r2SCAN+D3(BJ)-ATM run on tetragonal CuAl₃P₂Se₂ (No. 115) finished: lowest zone-center optical phonon frequency (negative if imaginary) = 64.04 1/cm
rVV10 run on triclinic CuAlCOCl₄ (No. 2), +1% uniaxial deformation along [100], cell otherwise fixed finished: lowest zone-center optical phonon frequency (negative if imaginary) = 29.71 1/cm
r2SCAN run on tetragonal Rb₅AuI₄ (No. 139) finished: lowest zone-center optical phonon frequency (negative if imaginary) = 13.73 1/cm, mean clamped-ion dielectric constant = 2.795, zero-frequency electronic refractive index (directional average) = 1.672, linear birefringence (e-ray index minus o-ray index) = -0.006
r2SCAN run on rhombohedral AuSiAs (No. 160), uniaxial [112̄0] strain of -1.5% finished: lowest zone-center optical phonon frequency (negative if imaginary) = 84.12 1/cm, mean clamped-ion dielectric constant = 11.45, zero-frequency electronic refractive index (directional average) = 3.384
SevenNet-l3i5 (machine-learned potential) run on rhombohedral MoRu₃Si₄ (No. 146) finished: lowest zone-center optical phonon frequency (negative if imaginary) = 102.5 1/cm
PET-MAD-S 1.6 (machine-learned potential) run on rhombohedral ordered Cd₀.₂Zn₀.₈Se (No. 160), -2.25% (0001) biaxial strain, out-of-plane dimension fixed finished: lowest zone-center optical phonon frequency (negative if imaginary) = 28.70 1/cm
EAM (force field) run on orthorhombic Ta₆W₅Mo (No. 71) finished: lowest zone-center optical phonon frequency (negative if imaginary) = 82.09 1/cm
PBEsol run on tetragonal LaPt₂Mg₂ (No. 123) finished: lowest zone-center optical phonon frequency (negative if imaginary) = 63.06 1/cm, ab-plane electron-phonon resistivity at room temperature = 16.02 μΩ cm, c-axis electron-phonon resistivity at room temperature = 24.31 μΩ cm, electron-phonon interaction constant lambda = 0.349, electron mean free path at room temperature = 8.492 nm
HSE06 run on cubic Ba₂RuGaO₆ (No. 225) (remark: not the ground state) finished: lowest zone-center optical phonon frequency (negative if imaginary) = 132.7 1/cm
PBEsol run on hexagonal diamond Si (P63/mmc), -3% biaxial strain in the (10-10) plane finished: lowest zone-center optical phonon frequency (negative if imaginary) = 72.18 1/cm, mean phonon thermal conductivity κ_ph at a temperature of 300 K = 94.63 W/m·K, lattice thermal conductivity κ_⊥ (normal to c) at room temperature = 99.66 W/m·K, c-axis phonon thermal conductivity κ_ph at room temperature = 84.57 W/m·K, orientation-averaged phonon thermal conductivity at room temperature for isotopically pure material = 99.43 W/m·K [lab value: unstrained Si (diamond cubic, Fd-3m): thermal conductivity 150 W/(m K) (300 K); unstrained Si (fcc, Fd-3m): thermal conductivity 148 W/(m K) (298 K)]
r2SCAN+D3(BJ) run on monoclinic Hf₂SnS₄TeSe (No. 8), applied [100]–[010] shear of +2.25% finished: lowest zone-center optical phonon frequency (negative if imaginary) = 45.51 1/cm
PBEsol run on tetragonal AgZr₃ (No. 139) finished: lowest zone-center optical phonon frequency (negative if imaginary) = 79.02 1/cm
HSE06 run on D03 Cu₃Al, uniaxial [111] strain of +1.5% finished: lowest zone-center optical phonon frequency (negative if imaginary) = 143.3 1/cm
EAM (force field) run on rhombohedral Pt₃Ag₅ (No. 166) finished: lowest zone-center optical phonon frequency (negative if imaginary) = 67.75 1/cm
LDA run on 1T-SiTe₂ (No. 164), (0001)-plane biaxial strain: -1.2% finished: lowest zone-center optical phonon frequency (negative if imaginary) = 85.16 1/cm
SG4 run on tetragonal Bi₂Se₂Te (No. 139) finished: lowest zone-center optical phonon frequency (negative if imaginary) = -56.18 1/cm
BEEF-vdW run on cubic LiZrRhPb (No. 216) finished: lowest zone-center optical phonon frequency (negative if imaginary) = 140.5 1/cm
HSE06 run on hexagonal Hf₃NbC₂N₂ (No. 187) finished: lowest zone-center optical phonon frequency (negative if imaginary) = 93.46 1/cm
PET-OMAD-S (machine-learned potential) run on rhombohedral HgAl₄Sb₄Te (No. 160) finished: lowest zone-center optical phonon frequency (negative if imaginary) = 19.35 1/cm
r2SCAN run on trigonal GaAl₂PSb₂ (No. 156), (0001)-plane biaxial strain: +1.2% finished: lowest zone-center optical phonon frequency (negative if imaginary) = 49.80 1/cm, mean phonon thermal conductivity κ_ph at a temperature of 300 K = 18.69 W/m·K, lattice thermal conductivity κ_⊥ (normal to c) at room temperature = 18.78 W/m·K, c-axis phonon thermal conductivity κ_ph at room temperature = 18.51 W/m·K, orientation-averaged phonon thermal conductivity at room temperature for isotopically pure material = 19.07 W/m·K
PET-OMat-S (machine-learned potential) run on hexagonal Zr₄C₂SbS (No. 187) finished: lowest zone-center optical phonon frequency (negative if imaginary) = 84.20 1/cm
MACE-MPA-0 (machine-learned potential) run on tetragonal Nb₄N₅ (No. 87), uniaxial [100] strain of +1.5% finished: lowest zone-center optical phonon frequency (negative if imaginary) = 89.08 1/cm
PBEsol run on monoclinic BiSbTe₃ (No. 11) finished: lowest zone-center optical phonon frequency (negative if imaginary) = 27.23 1/cm
r2SCAN run on orthorhombic CaAl₂O₄ (No. 63) finished: lowest zone-center optical phonon frequency (negative if imaginary) = 89.84 1/cm, mean clamped-ion dielectric constant = 3.354, zero-frequency electronic refractive index (directional average) = 1.831 [lab value: CaAl2O4 (P21/c): refractive index 1.643 (at 589 nm)]
r2SCAN run on triclinic LuMoO₄Br (No. 2), uniaxial [001] strain of -1.6% finished: lowest zone-center optical phonon frequency (negative if imaginary) = 44.80 1/cm
MACE-MPA-0 (machine-learned potential) run on trigonal CsNaMoCl₆ (No. 149) finished: lowest zone-center optical phonon frequency (negative if imaginary) = 16.36 1/cm
PBEsol run on tetragonal BeCu₂SiS₄ (No. 121) finished: lowest zone-center optical phonon frequency (negative if imaginary) = 107.5 1/cm, mean phonon thermal conductivity κ_ph at a temperature of 300 K = 11.24 W/m·K, lattice thermal conductivity κ_⊥ (normal to c) at room temperature = 12.11 W/m·K, c-axis phonon thermal conductivity κ_ph at room temperature = 9.508 W/m·K, orientation-averaged phonon thermal conductivity at room temperature for isotopically pure material = 11.39 W/m·K
HSE06 run on cubic ZrCoNiZn (No. 216), uniaxial [111] strain of +0.5% finished: lowest zone-center optical phonon frequency (negative if imaginary) = 163.0 1/cm
PBEsol run on monoclinic Al₄GeO₈ (No. 12), uniaxial [100] strain of -2% finished: lowest zone-center optical phonon frequency (negative if imaginary) = 167.9 1/cm, mean clamped-ion dielectric constant = 3.272, zero-frequency electronic refractive index (directional average) = 1.809
PBEsol run on RuNiAl (P3m1) finished: lowest zone-center optical phonon frequency (negative if imaginary) = 73.70 1/cm
r2SCAN run on orthorhombic VSi₂ (No. 70), (100)-plane biaxial strain: -0.5% finished: lowest zone-center optical phonon frequency (negative if imaginary) = 208.1 1/cm
SevenNet-l3i5+D3(BJ) (machine-learned potential) run on monoclinic NaAgO₂ (No. 15) finished: lowest zone-center optical phonon frequency (negative if imaginary) = 103.9 1/cm